Computed values

At the r2SCAN meta-GGA level, Ta5Mn3 (P4/mmm) shows a conventional cell volume of 121.6 Å³ and a number of formula units Z of 1.

At the r2SCAN+D3(BJ) level, TaF5 (I4/m) shows a conventional cell volume of 163.2 Å³, a number of formula units Z of 2 and a volume per atom of 13.60 Å³.

According to r2SCAN meta-GGA, Mg3Al (Fmmm) has a conventional cell volume (16 atoms) of 329.2 Å³ and a volume per atom of 20.57 Å³.

At the r2SCAN meta-GGA level, Ba2P7Br (P21/m) shows a conventional cell volume of 525.6 Å³ and a number of atoms in the cell of 20.

At the WC level, Nb3CoAl3Si2 (P-62m) shows a conventional cell volume (9 atoms) of 131.4 Å³ and a volume per atom of 14.60 Å³.

At the r2SCAN+rVV10 level, SnO(SeO4) (C2/c) shows a conventional cell volume (28 atoms) of 392.8 Å³.

At the optB86b-vdW level, ordered Mg0.5Zn0.5La (Fm-3m) shows a conventional cell volume (16 atoms) of 446.0 Å³.

At the PET-OMAD-S (machine-learned potential) level, Y5Pb3 (P63/mcm) shows a conventional cell volume (Z = 2) of 454.5 Å³.